With r²SCAN + SOC, we obtain for InS (indium(II) sulfide) in I4/mmm, No. 139 (remark: The undoped crystal's own electrons and holes change the coefficient by 10 μV/K or more up to 10¹⁹ per cm³ at 600 K and up to 10²⁰ at 900 K, and the second set's often at heavier doping and lower temperature too. Those values, of which some even have their sign reversed, hang on the gap, and on giving electrons and holes the same relaxation time. r2SCAN usually makes a gap too narrow. HSE06 gives these bands a gap of 0.63 eV) an undoped a-axis Seebeck coefficient at room temperature of 432 μV/K, an undoped a-axis Seebeck coefficient at 600 K of 242 μV/K, an undoped a-axis Seebeck coefficient at 900 K of 164 μV/K, a S_c (undoped, 300 K) of -435 μV/K, a S_c (undoped, 600 K) of -286 μV/K and a S_c (undoped, 900 K) of -235 μV/K.
Calculations on Ba2SrCa3Te6 in C2/m with HSE06 + SOC yield a Seebeck coefficient α (undoped, direction of maximum σ, T = 900 K) of -296 μV/K, a S (undoped, second-best conducting axis, 900 K) of -302 μV/K and an undoped Seebeck coefficient along the third-best conducting direction at 900 K of -241 μV/K.
Calculations on ZnGa₂Te₃Se in P1, No. 1 with HSE06 + SOC yield a thermopower S (undoped, T = 900 K) of -360 μV/K.
Calculations on PdSnSe₃ in C2/m, No. 12 with r²SCAN + SOC (remark: The undoped crystal's own electrons and holes change the coefficient by 10 μV/K or more up to 10¹⁹ per cm³ at 900 K, and the second set's often at heavier doping and lower temperature too. Those values hang on the gap, and on giving electrons and holes the same relaxation time. r2SCAN usually makes a gap too narrow) yield a thermopower S (undoped, T = 600 K) of -368 μV/K and a thermopower S (undoped, T = 900 K) of -266 μV/K.
With r²SCAN + SOC, we obtain for BaAg₂SiSe₄ in I4̄2m, No. 121 (remark: The undoped crystal's own electrons and holes change the coefficient by 10 μV/K or more up to 10¹⁸ per cm³ at 900 K, and the second set's often at heavier doping and lower temperature too. Those values hang on the gap, and on giving electrons and holes the same relaxation time. r2SCAN usually makes a gap too narrow. HSE06 gives these bands a gap of 1.21 eV) a thermopower S (undoped, T = 600 K) of -261 μV/K and a thermopower S (undoped, T = 900 K) of -188 μV/K.
With r²SCAN + SOC, we obtain for Cd₂As₃I in C2/c, No. 15 (remark: The undoped crystal's own electrons and holes change the coefficient by 10 μV/K or more up to 10¹⁸ per cm³ at 900 K, and the second set's often at heavier doping and lower temperature too. Those values hang on the gap, and on giving electrons and holes the same relaxation time. r2SCAN usually makes a gap too narrow. HSE06 gives these bands a gap of 1.44 eV) a Seebeck coefficient α (undoped, direction of maximum σ, T = 600 K) of -497 μV/K, a Seebeck coefficient α (undoped, direction of maximum σ, T = 900 K) of -360 μV/K, a S (undoped, second-best conducting axis, 600 K) of -756 μV/K, a S (undoped, second-best conducting axis, 900 K) of -558 μV/K, an undoped Seebeck coefficient along the third-best conducting direction at 600 K of -178 μV/K and an undoped Seebeck coefficient along the third-best conducting direction at 900 K of -226 μV/K.
With HSE06 + SOC, we obtain for Bi₂SnSe₄ in R3̄m, No. 166 a thermopower S (undoped, T = 300 K) of -63 μV/K, a thermopower S (undoped, T = 600 K) of 9 μV/K and a thermopower S (undoped, T = 900 K) of 28 μV/K.
Calculations on ordered CuAlSe₁.₅S₀.₅ in C2, No. 5 with r²SCAN + SOC yield a Seebeck coefficient α (undoped, direction of maximum σ, T = 900 K) of -656 μV/K, a S (undoped, second-best conducting axis, 900 K) of -811 μV/K and an undoped Seebeck coefficient along the third-best conducting direction at 900 K of -774 μV/K.
Calculations on V₂MoO₈ in C2/m, No. 12 with r²SCAN + SOC (remark: The undoped crystal's own electrons and holes change the coefficient by 10 μV/K or more up to 10²⁰ per cm³ at 300 K, up to 10²¹ at 600 K and up to 10²¹ at 900 K, and the second set's often at heavier doping and lower temperature too. Those values, of which some even have their sign reversed, hang on the gap, and on giving electrons and holes the same relaxation time. r2SCAN usually makes a gap too narrow) yield a Seebeck coefficient α (undoped, direction of maximum σ, T = 300 K) of -150 μV/K, a Seebeck coefficient α (undoped, direction of maximum σ, T = 600 K) of -77 μV/K, a Seebeck coefficient α (undoped, direction of maximum σ, T = 900 K) of -51 μV/K, a S (undoped, second-best conducting axis, 300 K) of -228 μV/K, a S (undoped, second-best conducting axis, 600 K) of -145 μV/K and a S (undoped, second-best conducting axis, 900 K) of -117 μV/K.
With r²SCAN + SOC, we obtain for PbCdO₃ in Pnma, No. 62 (remark: The undoped crystal's own electrons and holes change the coefficient by 10 μV/K or more up to 10¹⁹ per cm³ at 300 K, up to 10²⁰ at 600 K and up to 10²¹ at 900 K, and the second set's often at heavier doping and lower temperature too. Those values, of which some even have their sign reversed, hang on the gap, and on giving electrons and holes the same relaxation time. r2SCAN usually makes a gap too narrow) a S_c (undoped, 300 K) of -228 μV/K, a S_c (undoped, 600 K) of -126 μV/K and a S_c (undoped, 900 K) of -106 μV/K.
Calculations on Sr₅As₄ in Cmce, No. 64 with HSE06 + SOC yield a thermopower S (undoped, T = 600 K) of 11 μV/K and a thermopower S (undoped, T = 900 K) of -28 μV/K.
With HSE06 + SOC, we obtain for AsSe₂ in C2, No. 5 a Seebeck coefficient α (undoped, direction of maximum σ, T = 900 K) of 283 μV/K, a S (undoped, second-best conducting axis, 900 K) of 617 μV/K and an undoped Seebeck coefficient along the third-best conducting direction at 900 K of -964 μV/K.
Calculations on Bi2MgO6 in P42/mnm with HSE06 + SOC yield an undoped a-axis Seebeck coefficient at 600 K of -721 μV/K, an undoped a-axis Seebeck coefficient at 900 K of -511 μV/K, a S_c (undoped, 600 K) of -806 μV/K and a S_c (undoped, 900 K) of -560 μV/K.
With r²SCAN + SOC, we obtain for SrGeO3 in Pm-3m (remark: The undoped crystal's own electrons and holes change the coefficient by 10 μV/K or more up to 10¹⁹ per cm³ at 900 K, and the second set's often at heavier doping and lower temperature too. Those values hang on the gap, and on giving electrons and holes the same relaxation time. r2SCAN usually makes a gap too narrow. HSE06 gives these bands a gap of 2.01 eV) a thermopower S (undoped, T = 600 K) of -598 μV/K and a thermopower S (undoped, T = 900 K) of -385 μV/K.
Calculations on K₂Ag₄S₃ in C2/m, No. 12 with r²SCAN + SOC (remark: The undoped crystal's own electrons and holes change the coefficient by 10 μV/K or more up to 10¹⁹ per cm³ at 600 K and up to 10¹⁹ at 900 K, and the second set's often at heavier doping and lower temperature too. Those values hang on the gap, and on giving electrons and holes the same relaxation time. r2SCAN usually makes a gap too narrow. HSE06 gives these bands a gap of 0.88 eV) yield an undoped Seebeck coefficient along the third-best conducting direction at room temperature of -589 μV/K, an undoped Seebeck coefficient along the third-best conducting direction at 600 K of -378 μV/K and an undoped Seebeck coefficient along the third-best conducting direction at 900 K of -297 μV/K.
With r²SCAN + SOC, we obtain for Au2SeS in Cm (remark: The undoped crystal's own electrons and holes change the coefficient by 10 μV/K or more up to 10¹⁸ per cm³ at 300 K, up to 10¹⁹ at 600 K and up to 10²⁰ at 900 K, and the second set's often at heavier doping and lower temperature too. Those values, of which some even have their sign reversed, hang on the gap, and on giving electrons and holes the same relaxation time. r2SCAN usually makes a gap too narrow. HSE06 gives these bands a gap of 0.55 eV) a Seebeck coefficient α (undoped, direction of maximum σ, T = 300 K) of -195 μV/K, a Seebeck coefficient α (undoped, direction of maximum σ, T = 600 K) of -128 μV/K, a Seebeck coefficient α (undoped, direction of maximum σ, T = 900 K) of -102 μV/K, a S (undoped, second-best conducting axis, 300 K) of -290 μV/K, a S (undoped, second-best conducting axis, 600 K) of -175 μV/K and a S (undoped, second-best conducting axis, 900 K) of -135 μV/K.
With r²SCAN + SOC, we obtain for Al₂Te₅ in I4/m, No. 87 (remark: The undoped crystal's own electrons and holes change the coefficient by 10 μV/K or more up to 10¹⁸ per cm³ at 900 K, and the second set's often at heavier doping and lower temperature too. Those values hang on the gap, and on giving electrons and holes the same relaxation time. r2SCAN usually makes a gap too narrow. HSE06 gives these bands a gap of 1.58 eV) a thermopower S (undoped, T = 900 K) of -24 μV/K.
Calculations on CuAlSnSe₄ in I4̄, No. 82 with r²SCAN + SOC (remark: The undoped crystal's own electrons and holes change the coefficient by 10 μV/K or more up to 10¹⁸ per cm³ at 900 K, and the second set's often at heavier doping and lower temperature too. Those values hang on the gap, and on giving electrons and holes the same relaxation time. r2SCAN usually makes a gap too narrow. HSE06 gives these bands a gap of 1.52 eV) yield a thermopower S (undoped, T = 600 K) of -501 μV/K and a thermopower S (undoped, T = 900 K) of -332 μV/K.
Calculations on HgGeSe in C2/m with r²SCAN + SOC (remark: The undoped crystal's own electrons and holes change the coefficient by 10 μV/K or more up to 10²⁰ per cm³ at 300 K, up to 10²⁰ at 600 K and up to 10²⁰ at 900 K, and the second set's often at heavier doping and lower temperature too. Those values, of which some even have their sign reversed, hang on the overlap, and on giving electrons and holes the same relaxation time. r2SCAN can close a real gap. HSE06 gives these bands no gap) yield a thermopower S (undoped, T = 300 K) of -19 μV/K, a thermopower S (undoped, T = 600 K) of -31 μV/K and a thermopower S (undoped, T = 900 K) of -40 μV/K.
Calculations on ordered Hg₀.₅Zn₀.₅Te in Cm, No. 8 with r²SCAN + SOC (remark: The undoped crystal's own electrons and holes change the coefficient by 10 μV/K or more up to 10¹⁸ per cm³ at 600 K and up to 10¹⁹ at 900 K, and the second set's often at heavier doping and lower temperature too. Those values, of which some even have their sign reversed, hang on the gap, and on giving electrons and holes the same relaxation time. r2SCAN usually makes a gap too narrow. HSE06 gives these bands a gap of 0.72 eV) yield a Seebeck coefficient α (undoped, direction of maximum σ, T = 300 K) of -337 μV/K, a Seebeck coefficient α (undoped, direction of maximum σ, T = 600 K) of -190 μV/K, a Seebeck coefficient α (undoped, direction of maximum σ, T = 900 K) of -130 μV/K, a S (undoped, second-best conducting axis, 300 K) of -486 μV/K, a S (undoped, second-best conducting axis, 600 K) of -241 μV/K and a S (undoped, second-best conducting axis, 900 K) of -162 μV/K.
With r²SCAN + SOC, we obtain for Sr₂NbO₃N in Cmcm, No. 63 (remark: The undoped crystal's own electrons and holes change the coefficient by 10 μV/K or more up to 10¹⁸ per cm³ at 900 K, and the second set's often at heavier doping and lower temperature too. Those values hang on the gap, and on giving electrons and holes the same relaxation time. r2SCAN usually makes a gap too narrow. HSE06 gives these bands a gap of 1.52 eV) an undoped a-axis Seebeck coefficient at 600 K of -738 μV/K, an undoped a-axis Seebeck coefficient at 900 K of -513 μV/K, an intrinsic Seebeck coefficient along the b axis at 600 K of -401 μV/K, an intrinsic Seebeck coefficient along the b axis at 900 K of -297 μV/K, a S_c (undoped, 600 K) of -150 μV/K and a S_c (undoped, 900 K) of -115 μV/K.
With HSE06 + SOC, we obtain for Au₂P₃ in C2/m, No. 12 a thermopower S (undoped, T = 300 K) of -15 μV/K, a thermopower S (undoped, T = 600 K) of -16 μV/K and a thermopower S (undoped, T = 900 K) of -14 μV/K.
Calculations on Cd3Zn2TeSe4 in Imm2 with HSE06 + SOC yield a thermopower S (undoped, T = 900 K) of -417 μV/K.
Calculations on Al₅C₃N in P6₃mc, No. 186 with HSE06 + SOC yield a thermopower S (undoped, T = 900 K) of -614 μV/K.